DFT results

Mn2PtNi9 in P-3m1, No. 164 | r²SCAN+rVV10 | net spin moment: 1.21 μB per atom
YRuCu in Imma, No. 74 | HSE06 | calculated energy gap: 0.00 eV
Chevrel-phase TmMo6S8 | r2SCAN | shear modulus G: 46.6 GPa | Young's modulus: 121 GPa | Poisson's ratio ν: 0.29 | crystal density: 6.16 g/cc | bulk modulus of elasticity: 92.8 GPa | universal anisotropy: 1.6
PtPbF6 in R-3, No. 148 | HSE06 | volume per atom: 17.7 Å^3/atom
NaPrO2 in I41/amd, No. 141, N incorporated on the O sublattice | r²SCAN with HSE06 band edges (remark: further charges may be stable) | unpaired-spin count for q = +3: 2 | unpaired-spin count for q = +2: 1 | unpaired-spin count for q = 0: 1 | unpaired-spin count for q = -1: 0.00
RbK3Na2Bi2 in P3m1, No. 156 | r²SCAN + SOC | r2SCAN gap with SOC: 0.00 eV
Sc4Hf3O12 in P1, No. 1 | r2SCAN | hole mass 23° off [10−1]: 5.6 m_0 | hole mass 21° off the (010) normal: 7.6 m_0 | hole mass 30° off [1−11]: 10 m_0
RhPd2Sb6 in P-31m, No. 162 | r2SCAN | absorptive part of the interband relative permittivity at 3 eV: 16 | absorptive part of the interband relative permittivity at 5 eV: 5.7
Y4CoInGe4 in C2/m | r2SCAN | largest spin magnetic moment in an atom-centered sphere: 1.10 μB
Ag5Au6Zn in C2/m, No. 12 | r2SCAN | N_4d(EF) of Ag in states/(eV·Ag atom): 0.043 | N_5d(EF) of Au in states/(eV·Au atom): 0.091 | N_3d(EF) of Zn in states/(eV·Zn atom): 0.005
Tl2PaCl6 in P21/c | r²SCAN+rVV10 | thallium electric field gradient (Vzz): -3.19 ×10²¹ V/m² | Tl quadrupolar asymmetry parameter ηQ: 0.74
HgSn4Se8 in R-3m | r²SCAN+rVV10 | absorptive part of the interband relative permittivity at 3 eV: 9.0 | absorptive part of the interband relative permittivity at 5 eV: 12
Nb3Si2 in P4/mbm, No. 127, biaxially strained by +0.8% in the (100) plane | r2SCAN | D(E) averaged from about 0.2 eV below to about 0.2 eV above EF: 0.634 states/eV per atom | strain energy per atom: 2.044 meV per atom | half-trace of the in-plane stress tensor (compression negative): 2.869 GPa
Zr3Rh2AuAl3 in P-62m, No. 189, neutral missing Al atom, supercell size: 27 atoms, reference: pure elements | r²SCAN+SOC (remark: doubtful: it includes the strain energy of another functional's geometry) | defect formation enthalpy ΔHf: 2.28 eV
Sr4Pt4Si in P42/n, No. 86 | r2SCAN | real part of the relative permittivity at 633 nm: -2.2 | ε″(633 nm): 11
Ba2CeZnS5 in Cmc21 | r²SCAN+rVV10 | number of electrons in occupied 5p states per Ba atom: 6.0 | mean energy of the filled barium 5p states measured from the valence band edge: -11.71 eV | number of electrons in occupied 5d states per Ce atom: 2.2 | number of electrons in occupied 4f states per Ce atom: 1.0 | mean energy of the filled cerium 4f states measured from the valence band edge: -0.96 eV | number of electrons in occupied 3d states per Zn atom: 10